IrMgO$_{6}$Y$_{2}$ [P2$_{1}$/c]; r2SCAN shifted to the HSE06 gap; long-wavelength refractive index 2.37; electronic contribution to the dielectric constant 5.63; refractive index at 589 nm 1.50; Δn(λ → ∞) 0.199; 589 nm birefringence 0.416; direct absorption edge (α = 1 μm⁻¹) 1.54 eV
K$_{2}$PaSe$_{3}$ [C2/m]; r2SCAN+rVV10 shifted to the HSE06 gap; long-wavelength refractive index 2.11; electronic contribution to the dielectric constant 4.44; refractive index at 589 nm 2.19; Δn(λ → ∞) 0.090; 589 nm birefringence 0.109; direct absorption edge (α = 1 μm⁻¹) 2.58 eV